First-principles data

Within r²SCAN, Mn₃Sr₄O₈Cl₂ (space group I4/mmm, No. 139) is found to have a crystal density of 4.95 g/cm3, a formation energy with respect to competing phases of -1 meV atom⁻¹ and an atomization energy per atom of 5.16 eV per atom.
TlCs₂SbF₆ (space group Fm-3m, No. 225) was studied in r²SCAN, where its crystal density equals 5.17 g/cm3, its formation energy with respect to competing phases equals 99 meV atom⁻¹ and its atomization energy per atom equals 3.67 eV per atom.
AlNa₂RbH₆ (space group R3, No. 146) was studied in GGA-PBEsol, where its crystal density equals 2.15 g/cm3.
MgZnS2 (space group P63mc) was studied in r²SCAN, where its crystal density equals 3.31 g/cm3, its formation energy with respect to competing phases equals 99 meV atom⁻¹ and its atomization energy per atom equals 3.50 eV per atom.